Simulation summary

Pb2SeTe [#164]
functional: r2SCAN
cell volume V: 317.0 Å³
number of formula units Z: 2

Sr3CaMn2Ti2O12 [#35]
functional: r²SCAN+U
volume of the conventional unit cell (80 atoms): 905.6 Å³

KNbO3 [Amm2]
functional: r2SCAN
volume of the unit cell (10 atoms): 130.2 Å³
volume per atom: 13.02 Å³

Cs3PtAu2 [#194]
functional: r²SCAN+rVV10
conventional cell volume: 445.4 Å³
number of atoms in the cell: 12